DFT results

TlAsS4 (#30)
functional: rev-vdW-DF2
volume: 23 Å³/atom

CsLu2F7 (#65)
functional: PBE
calculated band gap: 6.4 eV

NaKH2 (P4/mmm)
functional: PBE
bulk modulus: 17 GPa

MnFeTaO6 (#113)
functional: r2SCAN
lead of parallel spins over the best other order: -97 meV per magnetic atom

In4NPAs2 (#160)
functional: PET-MAD-S 1.6 (machine-learned potential)
lowest optical phonon at the zone centre (negative if imaginary): 35.91 cm⁻¹

HfS2, sheet
functional: HSE03
calculated smallest direct gap: 2.802 eV

NbW3 (Pm-3m)
functional: PBEsol
volume: 16 Å³/atom

CaRhIn2 (Cmcm)
functional: r2SCAN
width of the hyperbolic range of photon energy: 0.00 eV
chroma C*: 5
lightness L*: 76
redness a*: 3
yellowness b*: 4
least plasma energy over polarisations: 3.40 eV

VSe2 (P-3m1), +2.25% biaxial strain in the (0001) plane
functional: LDA
density of states within about 0.4 eV of the Fermi level: 0.689 states/eV per atom
largest spin moment on one atom: 0.621 μB

ordered Zr0.25Ti0.75O2 (#65), under +3% shear between [100] and [010]
functional: SevenNet-l3i5 (machine-learned potential)
lowest optical phonon at the zone centre (negative if imaginary): -138.9 cm⁻¹

rock-salt SrO
functional: HSE06@PBE
calculated band gap: 5.0 eV
measured: band gap 6.0 eV (NaCl type, approximate)

RuAsTe (#14)
functional: r2SCAN
remark: without LO-TO splitting
top optical phonon: 294 cm-1

ordered Ta0.5Nb0.5S2 (#164)
functional: r²SCAN+rVV10
density: 5.72 g/cm³
energy above competing phases: 33 meV/atom
cohesive energy: 5.75 eV/atom
states at Fermi level: 0.58 per eV per atom

In3Ga3P5As (#156), under +4.5% shear between [1-100] and [0001]
functional: GFN1-xTB (tight binding)
energy relative to the unstrained cell: 3.119 meV/atom
shear stress: 0.901 GPa

TaN (#189)
functional: a learned potential, quasi-harmonic to first order, on a structure that the potential relaxed and DFT didn't
mean linear thermal expansion at 300 K by a learned potential: 3.8 10⁻⁶/K
mean linear thermal expansion from 300 to 1000 K by a learned potential: 4.8 10⁻⁶/K
mean Grüneisen parameter at 300 K by a learned potential: 1.40
thermal pressure coefficient at 300 K by a learned potential: 3.65 MPa/K
thermal expansion along a at 300 K by a learned potential: 3.1 10⁻⁶/K
thermal expansion along b at 300 K by a learned potential: 3.1 10⁻⁶/K
measured: linear thermal expansion coefficient 3.2 10⁻⁶/K (ε, hexagonal)

SrAl2Ga2 (#164)
functional: PBEsol
bulk modulus: 48 GPa